First-principles data

crystal	space group	functional	result
SbTeBr	Pnma	r²SCAN+D4	cell volume (Z = 4) 399.2 Å³; volume per atom 33.27 Å³
SrAgTeF	P4/nmm	r2SCAN	cell volume 182.0 Å³; number of formula units Z 2; volume per atom 22.75 Å³
LuNiSi3	Cmmm	PBEsol	cell volume 307.8 Å³; number of formula units Z 4
WMo	R-3m	r2SCAN	cell volume (hexagonal axes) 97.63 Å³; number of formula units Z 3
Hg3AsS4Br	P6_3mc	revTPSS	cell volume (Z = 2) 466.2 Å³; volume per atom 25.90 Å³
CeYP2	R-3m	r2SCAN	cell volume (hexagonal axes) 292.2 Å³; number of atoms in the cell 12
La15AgCu16O48	I4/mmm	r²SCAN+U	cell volume (160 atoms) 1835 Å³
hexagonal GeO2	-	SevenNet-0 (machine-learned potential)	cell volume 128.9 Å³; number of atoms in the cell 9